Calculated properties

rhombohedral AlMo₄W₂Ti in No. 166, R-3m configuration, 50% heteroatomic pairs / vdW-DF-cx (remark: doubtful: it includes the strain energy of another functional's geometry) / energy measured from that of the R-3m ordering with an unlike-pair fraction of 100% 32.20 meV atom⁻¹